Compound; Symmetry; System; Theory; Remark; Calculated band gap [eV]
Hg3Cd5S7Se; P3m1; -; r²SCAN; -; 0.6
TaCoIr; P63/mmc; -; r²SCAN; -; 0.0
Ba3LaAg4; P4/mmm; (110) surface, slab thickness = 5.6 Å; optB88-vdW; -; 0.0
PbS2 (lead(IV) sulfide); P-3m1; -; HSE06; -; 0.0
Sr3Cu2O4Cl2; I4/mmm; -; HSE06; -; 2.5
Ag2SnGeAs2; P1; -; HSE06; -; 0.0
CuAu2Br6; P21/c; -; r2SCAN+rVV10; -; 0.0
Cu2MnS2; C2; -; HSE06; -; 2.0
CoCu2Al; R3m; (11-20) surface, slab thickness = 7.8 Å; PBEsol; -; 0.0
HoTeI; Pmmn; -; r2SCAN+rVV10; 4f levels left out; 1.6
LaYTa2O8; P2; -2.4% biaxial strain in the (001) plane; DD-RSH-CAM; -; 6.8
KSc3Cr2O8(OH)6; R-3m; -; HSE06; -; 4.2
MnSiO3 (manganese metasilicate); C2/c; -; HSE06; -; 4.2
LiMgCl2Br; P21/m; -; sX-LDA; -; 5.5
Sb2B4O5F8; P1; -; HSE06; -; 6.5
Ca3Au2Sn; P4/mmm; -; HSE06; -; 0.0
BaCu2Te2; Pnma; -; an optimally tuned hybrid with spin-orbit coupling; -; 1.3
VF2Cl2; P2/c; P = 4.5 GPa; MS1; -; 0.5
MgTiIrGa; F-43m; -; HSE06; -; 1.6
TiNi4Al5; P4/mmm; (110) surface, slab thickness = 6.0 Å; HSE06; -; 0.0
Au6Sn2Bi3Sb; Amm2; [001] axis strained uniaxially by -0.8%; HSE12; -; 0.0
CsLiSO4 (cesium lithium sulfate); Pnma; -; HSE06; -; 7.1
La(SeO4)Cl; C2/m; -; r²SCAN; -; 3.8
MgZn3Po4; P-43m; -; HISS; -; 1.1